Computed values

Lu-Au-Al compound LuAu3Al7 (R-3c, #167), Lu 4d, reference: lutetium, in space group 194 by r2SCAN meta-GGA -> XPS chemical shift 0.79 eV, initial-state shift 0.43 eV, screening correction to the initial-state core-level shift 0.36 eV
Mg2In6Ga (C2/m) by r2SCAN meta-GGA -> bulk modulus B0 46 GPa
C34H32CoN6O6 (P-1, #2) by r2SCAN+rVV10 -> shear modulus μ 7.3 GPa, E 19.2 GPa, Poisson's ratio 0.32, mass per unit volume 1.54 g cm⁻³, incompressibility K 15.3 GPa, universal anisotropy 4.9
ordered GaP0.2As0.8 (Imm2, #44), +3% equibiaxial strain in (001) by DFT (PBEsol) -> energy difference ΔE with respect to the unstrained lattice 13.44 meV atom⁻¹, mean biaxial stress (tension positive) 3.212 GPa